Task: estimate the r²SCAN result for Ni₂Pd₈Ag intermetallic [C2/m, no. 12].
Answer: site moments (Ni) 1.22 μB

Task: estimate the HSE06 result for a native tellurium interstitial in Ba₄Nb₂O₁₂Te [R3m, no. 160] (remark: further charges may be stable).
Answer: transition level above valence band (+6/+5) 2.40 eV, transition level below conduction band (+6/+5) 2.03 eV, transition level above valence band (+5/+4) 2.46 eV and transition level below conduction band (+5/+4) 1.97 eV

Task: estimate the r²SCAN result for SrCa₆Ir intermetallic [C2/c, no. 15].
Answer: nearest neighbours (Ca–Ir) 2.74 Å and nearest neighbours (Sr–Ca) 4.02 Å

Task: estimate the r²SCAN+rVV10 result for Cs3US4 [Cmmm].
Answer: electron density of states mass 15 m_e, effective density of conduction states at 300 K 1.4e+21 per cm³, distance to the next conduction band of its spin 0.00 eV, hole density of states mass 24 m_e, effective density of valence states at 300 K 3e+21 per cm³ and distance to the next valence band of its spin 0.11 eV